Calculated properties

We ran r2SCAN+U on the (001) surface of BaCo3O6 (space group C2/m) (ending in half a plane of Ba over 3 O) and found that its outward relaxation of surface Ba atoms relative to the slab center is -0.36 Å.

We ran DFT-r2SCAN on the hexagonal BaSrNi$_4$Ge$_2$ (0001) surface (space group P$\bar{6}$m2) (terminated by a half layer of Ba, with Ni beneath) and found that its outward relaxation of surface Ba atoms relative to the slab center is -0.34 Å.